First-principles data

With r²SCAN, we obtain for MnEuH5 (Pnma) a density of states at the Fermi level of 0.14 per eV per atom. With r²SCAN, we obtain for Cu9CaGe4 (I4/mcm) a density of states at the Fermi level of 0.19 per eV per atom. Calculations on SnLa4Te2S (Imma) with r²SCAN+rVV10 yield a density of states at the Fermi level of 0.45 per eV per atom. With r²SCAN, we obtain for Al3Ir2La (P6/mmm) a density of states at the Fermi level of 0.40 per eV per atom. With r²SCAN, we obtain for La2PdAl6Si4 (R-3m) a density of states at the Fermi level of 0.25 per eV per atom. Calculations on Cd3OsSc4 (P4/mmm) with r²SCAN yield a density of states at the Fermi level of 0.69 per eV per atom. With r²SCAN, we obtain for Pt6Ba2BAs (R-3m) a density of states at the Fermi level of 0.43 per eV per atom. With r²SCAN, we obtain for Hf3Sc13 (Amm2) a density of states at the Fermi level of 0.81 per eV per atom. Calculations on Au2YGe2 (I4/mmm) with r²SCAN yield a density of states at the Fermi level of 0.24 per eV per atom. With r²SCAN, we obtain for SnIn2Mg2 (C2/c) a density of states at the Fermi level of 0.37 per eV per atom. With r²SCAN, we obtain for Rh5Y2Sb2 (P4/mmm) a density of states at the Fermi level of 0.70 per eV per atom. With r²SCAN, we obtain for MgRhGe4 (I4/mcm) a density of states at the Fermi level of 0.31 per eV per atom.